First-principles data

Q: What does HSE06 give for PaPdGeH (P3m1, No. 156)?
A: The calculated band gap is 0.3 eV.

Q: What does PBEsol+D3 give for InBiO4 (Cmcm, No. 63)?
A: The calculated band gap is 0.2 eV.